[r2SCAN] AgCuAl2O4 in P-6m2, hexagonal: modulus of elasticity in shear = 72 GPa, Young's modulus E = 190 GPa